Computed values

[hybrid DFT (HSE06)] NaLiPbGeBr₃Cl₃ (#146), superlattice period 1 + 1: mean atomic volume = 30 Å3/atom
[r²SCAN+SOC] AgIn₅Se₄S₄ (#111) (remark: The undoped crystal's own electrons and holes change the coefficient by 10 μV/K or more up to 10¹⁸ per cm³ at 600 K and up to 10¹⁹ at 900 K, and the second set's often at heavier doping and lower temperature too. Those values, of which some even have their sign reversed, hang on the gap, and on giving electrons and holes the same relaxation time. r2SCAN usually makes a gap too narrow. HSE06 gives these bands a gap of 1.21 eV): undoped electrical conductivity over relaxation time along the a axis at 600 K = 0.014 ×10¹⁸ per Ω m s, undoped electrical conductivity over relaxation time along the a axis at 900 K = 0.20 ×10¹⁸ per Ω m s, σc/τ (undoped, 600 K) = 0.011 ×10¹⁸ per Ω m s, σc/τ (undoped, 900 K) = 0.15 ×10¹⁸ per Ω m s
[DFT (r2SCAN)] SrBe₂BO₄F (#159): mean atomic volume = 9 Å3/atom
[r²SCAN with HSE06 band edges] tetragonal As₂O₅, arsenic vacancy (VAs), at (0.1, 0.1, 0), Wyckoff 4a: (3+/2+) defect level above the top of the valence band = 0.99 eV, (3+/2+) defect level below the bottom of the conduction band = 2.69 eV, (2+/+) defect level above the top of the valence band = 1.08 eV, (2+/+) defect level below the bottom of the conduction band = 2.60 eV, (+/0) defect level above the top of the valence band = 1.76 eV, donor ionization energy (+/0) = 1.92 eV
[DFT (r2SCAN)] Hf5Te4 (I4/m): Hf 5d partial density of states at the Fermi level per eV per Hf atom = 0.89, Te 5s partial density of states at the Fermi level per eV per Te atom = 0.008, Te 5p partial density of states at the Fermi level per eV per Te atom = 0.12
[r²SCAN+rVV10] C10H13ClN2O4 (P21): C 2p electron count per atom (filled states) = 2.7, normalized first moment of the occupied C 2p projected density of states about the VBM = -4.61 eV, H 1s electron count per atom (filled states) = 0.6, normalized first moment of the occupied H 1s projected density of states about the VBM = -5.40 eV, O 2p electron count per atom (filled states) = 4.4, normalized first moment of the occupied O 2p projected density of states about the VBM = -3.35 eV
[r²SCAN+rVV10 and r²SCAN] spinel Lu₂CdSe₄: Fröhlich α (electrons) = 0.818, electron polaron stabilization energy = 20 meV, polaron-renormalized electron effective mass = 0.22 m₀, dimensionless Fröhlich hole–phonon coupling constant = 1.55, stabilisation energy of the hole polaron = 38 meV, m_pol (holes) = 1.1 m₀
[DFT (r2SCAN)] Ni₆AlB₂ (#71): Fermi-level density of states = 0.41 per eV per atom
[DFT (r2SCAN)] Cu₃Si₂ (#166): ε′(633 nm) = -13, optical dielectric constant (imaginary part, 633 nm) = 23
[r²SCAN+rVV10] Cu3TaTe3S (R3m), at 600 K: third-order anharmonic force in classically sampled thermal configurations as a percent of the harmonic force = 26, percent 4-phonon contribution to τ⁻¹ of heat-carrying phonons = 14, percentage of lattice thermal conductivity from wave-like tunnelling = 3
[r²SCAN+rVV10] Ba2RhCu (R3m): C11 = 60.0 GPa, C12 = 30.2 GPa, C13 = 5.3 GPa, C33 = 27.6 GPa, C44 = 1.0 GPa, C14 = 0.8 GPa
[DFT (r2SCAN)] orthorhombic LaScO₃, T = 600 K: phonon thermal conductivity = 2.7 W/m-K, lattice thermal conductivity κ_pure of isotopically pure material = 2.7 W/m-K, lattice thermal conductivity of a polycrystal with 100 nm grains = 2.1 W/m-K, lattice thermal diffusivity = 0.92 mm²/s, constant-volume heat capacity = 2.94 MJ/(m³ K), heat-capacity-weighted anharmonic linewidth-to-frequency ratio in percent = 5.9
[DFT (r2SCAN)] ZrTi₂O (#65): first-neighbor distance r(Ti–O) = 2.08 Å, first-neighbor distance r(Zr–O) = 2.33 Å
[r²SCAN+rVV10] CeNCl (#166): Cl-site Vzz = 1.22 ×10²¹ V/m², η of the EFG at Cl = 0.00, magnitude of e²qQ/h at the Cl site = 2.41 MHz, max. NQR freq. (Cl) = 1.20 MHz
[DFT (r2SCAN)] BaAgP (P63/mmc), neutral Ag vacancy: total magnetic moment change ΔM upon vacancy formation = 0.00 μB
[DFT (PBEsol)] Sc₃In₂GaN₆ (#156), shear strain of +2.25% between the [11̄00] and [0001] directions (remark: doubtful): εs = 13